First-principles data

At the DFT (r2SCAN) level, Ba3Sr2Ag (Immm) shows a density of 3.38 g/cm³.
According to r2SCAN+rVV10, glassy Si0.25Te0.4Se0.35 (remark: a learned potential made the glass) has a density of 4.16 g/cm³.